Simulation summary

Within r²SCAN, cubic Gd2Sn2O7 (Fd-3m, cubic) is found to have a volume of the conventional unit cell (Z = 8) of 1150 Å³. Within PBEsol, rhombohedral Hf3NH2 (R-3m, rhombohedral) is found to have a volume of the conventional unit cell (hexagonal axes, 18 atoms) of 213.5 Å³ and a volume per atom of 11.86 Å³. Within r2SCAN+rVV10, monoclinic ScSb3S6 (P21/m, monoclinic) is found to have a volume of the conventional unit cell of 953.6 Å³ and a number of atoms in the cell of 40. Within PBEsol, tetragonal Sr4ZnCdGe4O2S12 (P-4, tetragonal) is found to have a volume of the conventional unit cell of 551.8 Å³, a number of atoms in the cell of 24 and a volume per atom of 22.99 Å³. Within rev-vdW-DF2, monoclinic BiSb3SeTe5 (Pm, monoclinic) is found to have a volume of the conventional unit cell of 323.2 Å³, a number of formula units Z of 1 and a volume per atom of 32.32 Å³. Within PET-OMat-S (machine-learned potential), tetragonal SrMg6In2 (P4/mmm, tetragonal) is found to have a volume of the conventional unit cell of 236.1 Å³ and a number of formula units Z of 1. Within PBEsol, orthorhombic AgYOS (Pmm2, orthorhombic) is found to have a volume of the conventional unit cell (4 atoms) of 71.47 Å³ and a volume per atom of 17.87 Å³. Within PBE+D3(BJ), monoclinic HfZrS3Se (Pm, monoclinic) is found to have a volume of the conventional unit cell of 134.4 Å³ and a number of atoms in the cell of 6. NdScO3 (Pnma) was studied in BEEF-vdW, where its volume of the conventional unit cell equals 266.2 Å³ and its number of atoms in the cell equals 20. Within r2SCAN+rVV10, cubic CdSe (F-43m, cubic) is found to have a volume of the conventional unit cell of 227.0 Å³ and a number of atoms in the cell of 8. B32 LiCd was studied in r²SCAN, where its volume of the conventional unit cell equals 297.5 Å³ and its number of formula units Z equals 8. Within PBEsol, orthorhombic CuHg2InS4 (Pmn21, orthorhombic) is found to have a volume of the conventional unit cell of 367.3 Å³ and a number of formula units Z of 2.